Computed values

| Crystal | Space group | Theory | Maximum directional lattice thermal conductivity at 300 K from the Boltzmann transport equation with r2SCAN [W/(m K)] |
|---|---|---|---|
| NbSe2Cl2 | P-1 | r²SCAN+rVV10 | 7.77 |
| InAlO3 | P63/mmc | r2SCAN | 30.14 |